First-principles data

Q: What does r²SCAN+rVV10 shifted to the HSE06 gap give for H3O2 (C2/c)?
A: The direct absorption onset at α = 1 μm⁻¹ is 6.73 eV, the computed energy difference ΔE (absorption onset minus band gap) is 0.43 eV, the direct absorption onset at α = 10 μm⁻¹ is 9.36 eV, the direct-transition absorption coefficient α(589 nm) is 0.00 per μm and the theoretical maximum power conversion efficiency of a 0.5 μm thick solar cell from direct absorption is 0.0 %.

Task: estimate the r²SCAN+rVV10 result for Sn₂TeSe₃ (Pm, no. 6).
Answer: distance to the convex hull 31 meV per atom, cohesive energy 3.27 eV per atom, ρ 5.96 g cm⁻³ and formation energy E_f calculated with spin–orbit coupling (SOC) -0.347 eV per atom

Q: What does r²SCAN+rVV10 give for the strontium aluminum phosphide Sr₃AlP₃ (Pnma, no. 62)?
A: The Sr a-axis RMS displacement at 298 K is 0.102 Å, the RMS atomic displacement (Sr, b axis, 298 K) is 0.095 Å, the rms displacement of Sr along c at 298 K is 0.101 Å, the Al a-axis RMS displacement at 298 K is 0.092 Å, the RMS atomic displacement (Al, b axis, 298 K) is 0.091 Å and the rms displacement of Al along c at 298 K is 0.087 Å.

Q: What does r²SCAN with HSE06 band edges give for antisite S on the Ga sublattice in chalcopyrite silver thiogallate (I-42d, no. 122)?
A: The transition level ε(0/+) measured from the VBM is 0.38 eV, the transition level ε(0/+) measured down from the CBM is 1.87 eV, the transition level ε(-/0) measured from the VBM is 1.11 eV and the transition level ε(-/0) measured down from the CBM is 1.14 eV.

Task: estimate the r²SCAN result for Sr₂CmNbO₆ (P2₁/c, no. 14).
Answer: Bader partial charge averaged over Sr sites 1.61 e, average QTAIM charge on Cm 2.07 e, Bader partial charge averaged over Nb sites 2.86 e and Bader partial charge averaged over O sites -1.36 e

Q: What does r²SCAN+rVV10 give for the niobium vanadium oxide NbV₃O₁₀ (P-4m2, no. 115)?
A: The hole polaron level depth (ε_pol − E_VBM) is 1.33 eV and the self-trapping energy E_ST of a hole is 0.488 eV.

Task: estimate the HSE06+SOC result for holes in SrSnS2 (P21/c).
Answer: largest ratio of power factor to scattering time at 300 K 5.8 ×10¹⁰ W/(m K² s), largest ratio of power factor to scattering time at 600 K 17 ×10¹⁰ W/(m K² s) and largest ratio of power factor to scattering time at 900 K 29 ×10¹⁰ W/(m K² s)

Q: What does r²SCAN give for PrPdCd intermetallic (P-62m, no. 189)?
A: The reflectivity (450 nm) is 44 %, the reflectivity (550 nm) is 54 %, the reflectivity (633 nm) is 55 % and the reflectivity (650 nm) is 55 %.